Simulation summary

| Formula | Symmetry | Case | Method | Remark | Result |
|---|---|---|---|---|---|
| TaMnAl2 | #123 | - | DFT-HSE06 | doubtful: it relaxed to a cell whose proportions differ from the given one's by over 8% | calculated energy band gap 0.00 eV |
| MgZnS2 | Pna21 | - | DFT-r2SCAN | - | Mg root mean square displacement (1D RMSD) at 298 K 0.109 Å; Zn root mean square displacement (1D RMSD) at 298 K 0.108 Å; S root mean square displacement (1D RMSD) at 298 K 0.099 Å |
| AlSb(110) with a CaTi2O4(021) overlayer | - | - | r2SCAN+rVV10 with HSE06 band edges | this method failed a lab check: a barrier's change between two metals on one substrate | Schottky barrier Φ_n 0.92 eV; Schottky barrier Φ_p 0.63 eV |
| BaCa2MgO | #123 | - | DFT-PBEsol | - | lowest Γ-point phonon frequency excluding acoustic modes (imaginary reported as negative) 85.74 1/cm |
| SrAg2GaAl | Imm2 | - | DFT-r2SCAN | - | unscreened Drude plasma energy 5.14 eV; minimum unscreened ħω_p over polarizations 4.77 eV; lowest bulk plasmon energy 11.40 eV; −ε_1/ε_2 at 633 nm 0.28; solar-weighted absorptance of an optically thick sample 36 %; fraction of daylight transmitted by a 10-nm-thick film 22 % |
| γ-indium(II) selenide | - | point defect Br_Se, 3a site at (0, 0, 0.28) | DFT-HSE06 | - | donor level (+1/0) above E_v 1.13 eV; donor level (+1/0) below E_c 0.02 eV |
| Mg6Ni5Cu | #65 | - | DFT-r2SCAN | - | formation energy -0.08 eV/atom |
| Y2CrIr3 | #166 | - | DFT-r2SCAN | - | occupation n_4d per Y atom 2.1; barycentre of the filled part of the Y 4d band referenced to the Fermi energy -2.80 eV; occupation n_3d per Cr atom 5.0; barycentre of the filled part of the Cr 3d band referenced to the Fermi energy -2.23 eV; occupation n_5d per Ir atom 8.0; barycentre of the filled part of the Ir 5d band referenced to the Fermi energy -3.01 eV |
| Cs4AuCuAs2 | #12 | external pressure of 4 GPa | DFT-r2SCAN | - | a 7.582 Å; b-axis lattice constant 10.68 Å; unit-cell parameter c 6.080 Å; crystal density 6.354 g/cc; mean distance to the closest neighbouring atom 2.947 Å; shortest Cs–neighbor distance in the first coordination shell 3.547 Å |
| Ti2CrIr2AuAl2 | #115 | - | DFT-r2SCAN | - | net spin moment 0.13 μB per atom |
| indium sulphide | #167 | point defect F_S | r2SCAN with HSE06 band edges | - | donor level (+1/0) above E_v 1.39 eV; donor level (+1/0) below E_c 0.00 eV |
| Cd4ZnSeTe4 | #160 | - | DFT-r2SCAN | - | a 4.511 Å; unit-cell parameter c 55.45 Å; crystal density 5.631 g/cc; mean distance to the closest neighbouring atom 2.726 Å |
| MgGa2Te4 | #121 | - | r2SCAN+rVV10 | - | vibrational free energy F_vib at T = 50 K 24 meV/atom; vibrational free energy F_vib at T = 100 K 18 meV/atom; vibrational free energy F_vib at T = 200 K -8 meV/atom; vibrational free energy F_vib at T = 298 K -44 meV/atom; vibrational free energy F_vib at T = 600 K -201 meV/atom; vibrational free energy F_vib at T = 1000 K -468 meV/atom |
| KMoO(PO4)Cl | #129 | - | r2SCAN+U shifted to the HSE06 gap | - | long-wavelength limit of the optical refractive index n_∞ 1.77; high-frequency relative permittivity 3.12; refractive index at 589 nm 1.81; long-wavelength refractive-index anisotropy 0.157; Δn(589 nm) 0.170; V-number 23 |
| Ba3Sr3As4P2 | #189 | - | r2SCAN+rVV10 and r2SCAN | - | most intense Raman peak 241 1/cm; area percentage of the strongest Raman peak 41; Raman efficiency (strongest line) 2000 ×10⁻⁹ per cm per sr; Raman efficiency (total) 4900 ×10⁻⁹ per cm per sr; directionally averaged high-frequency permittivity 7.12 |
| LiMnP | #129 | - | DFT-r2SCAN | - | magnitude of C_Q(Mn) 20.2 MHz; highest-frequency Mn NQR line 6.07 MHz; EFG V_zz (P) -1.96 ×10²¹ V/m²; EFG asymmetry (P) 0.00 |
| SrRh6B4 | #191 | - | DFT-r2SCAN | - | average volume per atom 14.1 Å^3/atom |
| Ca7NiSc16Se32 | #12 | - | DFT-r2SCAN | - | average volume per atom 25.0 Å^3/atom |
| CaY2RhO6 | #14 | - | PBEsol+U | without LO-TO splitting | highest optical phonon frequency at Γ 654 1/cm |
| CuMgCoO4 | #74 | T = 300 K | r2SCAN+U | - | lattice thermal conductivity 41 W m-1 K-1; lattice thermal conductivity κ_pure of isotopically pure material 41 W m-1 K-1; κ_lat (grain size 100 nm) 17 W m-1 K-1; lattice component of thermal diffusivity 13 mm²/s; C_V per unit volume 3.03 MJ/(m³ K); anharmonic phonon linewidth as a percentage of phonon frequency (weighted by heat capacity) 0.56 |
| Pd8CuSi2 | #12 | - | DFT-r2SCAN | - | C46 -2.4 GPa |
| AlAs0.375Sb0.625/GaAs0.6875Sb0.3125 on InP(001) | - | - | HSE06 + spin-orbit coupling | - | conduction band step from AlAs0.375Sb0.625 to GaAs0.6875Sb0.3125 -0.543 eV; valence band step from GaAs0.6875Sb0.3125 to AlAs0.375Sb0.625 -0.243 eV; calculated bandgap of AlAs0.375Sb0.625 1.414 eV; calculated bandgap of GaAs0.6875Sb0.3125 0.628 eV |
| orthorhombic tungsten monophosphide | - | - | r2SCAN-L | - | formation energy -0.33 eV/atom |
| TiSi2(010) (Cmcm)/ZnTe(110) | - | - | r2SCAN+rVV10 | this method failed a lab check: work of separation | separation work 1.23 J m⁻² |